Simulation summary

We ran hybrid DFT (HSE06) on Ag$_3$AsSe$_3$ [C2/c] and found that its calculated E$_g$ (direct) is 2.10 eV and its bandgap calculated with spin–orbit coupling (SOC) is 1.99 eV.

When Ge$_2$SbSe$_3$ [P-1] is calculated with vdW-DF, the electronic DOS in a window of about ±0.4 eV centered on the Fermi energy is 0.231 states/eV per atom.

When the (110) surface plane of RuSSe [P2$_1$3] (S termination above Ru$_2$SeS) is calculated with DFT (r2SCAN), the Δz of surface S (positive away from the slab center) is -0.19 Å.

We ran DFT (r2SCAN) on YNiGa [P63/mmc] and found that its shear elastic modulus is 31.0 GPa, its Young's modulus of elasticity is 83.9 GPa, its Poisson's coefficient ν is 0.35, its density is 6.51 g/cm³, its bulk modulus −V(∂P/∂V) is 86.9 GPa and its elastic anisotropy (universal index) is 0.91.

We ran DFT (r2SCAN) on Hg$_2$O$_4$W [C2/c] and found that its closest W–O contact distance is 1.76 Å and its closest Hg–O contact distance is 2.18 Å.

We ran r²SCAN shifted to the HSE06 gap with spin–orbit coupling on HgI$_4$Pb$_2$ [R-3m] and found that its static refractive index n(0) is 2.62, its high-frequency dielectric constant is 6.86, its 589 nm refractive index is 3.04, its long-wavelength Δn is 0.011, its birefringence value (Δn) at λ = 589 nm is 0.022 and its direct optical absorption onset E$_{onset}$ at 1 μm⁻¹ is 1.77 eV.

When MnPSe$_3$ [C2/m] is calculated with r²SCAN+rVV10, the hole mass 7° off [101] is 0.83 m_e, the effective hole mass parallel to b is 1.1 m_e and the hole mass 14° off [10−1] is 7.3 m_e.

When Fe3PbTe2 [P63/mmc] is calculated with HSE03, the calculated energy band gap is 0.00 eV.

We ran hybrid DFT (HSE06) on ordered Sc$_2$CTe$_{0.5}$Se$_{0.5}$ [P-6m2] and found that its calculated energy band gap is 0.00 eV.

When the dilute point defect La$_{\mathrm{Ru}}$ in O$_2$Ru [P4$_2$/mnm] is calculated with DFT (r2SCAN), the heat of solution ΔH$_{sol}$ at the solubility limit is 2.31 eV and the volume change is 17.1 Å³ per solute atom.

We ran r²SCAN, without spin-orbit coupling, over all directions on AuCs$_3$I$_2$ [P-3m1] and found that its m$_e$* is 0.55 m_e.

We ran DFT (r2SCAN) on the (001) surface plane of Al$_2$Tm$_3$ [P4$_2$/mnm] (Al termination above Tm) and found that its work function φ is 3.36 eV.

We ran MACE-MPA-0 (machine-learned potential) on TaRu2Al3 [P4mm] and found that its lowest zone-center optical phonon frequency (negative if imaginary) is 100.1 1/cm.

When FeMgO$_2$ [I4$_1$/amd] is calculated with MACE-MPA-0 (machine-learned potential) (remark: doubtful: it relaxed to a cell whose proportions differ from the given one's by over 8%), the isotropic shear modulus μ (Hill approximation) is 47.62 GPa, the Young's modulus (Voigt–Reuss–Hill average) is 128.1 GPa, the elastic modulus C$_{11}$ is 159.5 GPa, the elastic modulus C$_{12}$ is 107.0 GPa, the elastic modulus C$_{13}$ is 132.3 GPa and the elastic modulus C$_{33}$ is 215.0 GPa.

We ran r²SCAN+rVV10 shifted to the HSE06 gap on Br$_2$IIn$_3$ [I4/mmm] and found that its refractive index at 589 nm (E ⊥ c) is 3.13 and its refractive index along the c axis at 589 nm is 2.99.

When HIPaSe [R3m] is calculated with r²SCAN+rVV10, the average volume per atom is 24.7 Å³ per atom.

When Al$_3$As$_2$SbSe$_3$Zn$_3$ [Cm] is calculated with DFT-LDA, the average volume per atom is 23.0 Å³ per atom.

When NbCoGa2 [P4/mmm] is calculated with HISS, the magnetic moment is 0.29 μB per atom.

When O$_9$Pb$_3$TiZr$_2$ [P3m1] is calculated with DFT (r2SCAN), the shear elastic modulus is 36.1 GPa, the Young's modulus of elasticity is 99.0 GPa, the Poisson's coefficient ν is 0.37, the density is 7.92 g/cm³, the bulk modulus −V(∂P/∂V) is 128 GPa and the elastic anisotropy (universal index) is 3.9.

We ran r²SCAN+U on low-temperature 2H-BaMnO$_3$ and found that its vib. free energy (50 K) is 63 meV atom⁻¹, its vib. free energy (100 K) is 61 meV atom⁻¹, its vib. free energy (200 K) is 50 meV atom⁻¹, its vib. free energy (298 K) is 31 meV atom⁻¹, its vib. free energy (600 K) is -62 meV atom⁻¹ and its vib. free energy (1000 K) is -241 meV atom⁻¹.

We ran Boltzmann equation in r²SCAN+rVV10 on Ru2TiSn [P63/mmc] (remark: without scattering by electrons; metallic, and in good metals electrons carry most of the heat; the lattice part leaves out scattering by electrons, so may be too high) and found that its highest-to-lowest directional ratio of lattice thermal conductivity κ$_l$ at 300 K obtained by solving the BTE with r2SCAN force constants is 1.18, its lowest directional κ$_L$ at 300 K (r2SCAN, phonon BTE) is 3.58 W/m-K and its mean phonon thermal conductivity κ$_{ph}$ at 300 K calculated using r2SCAN with van der Waals corrections is 4 W/m-K.

We ran the study of doping limits (r²SCAN, against HSE06's band edges) on AlO$_3$Sc perovskite and found that its n-type pinning energy below the CBM is 1.12 eV and its Fermi-level limit for hole doping, measured upward from the top of the valence band is 0.74 eV.

We ran DFT (r2SCAN) on AlGaPtSc [Amm2] and found that its bulk modulus B$_0$ is 127 GPa.

When melt-quenched amorphous 85.7ZrO$_2$–8.6Al$_2$O$_3$–5.7Ta$_2$O$_5$ (mol%) is calculated with r²SCAN+rVV10 (remark: a learned potential made the glass), the density is 5.53 g/cm³.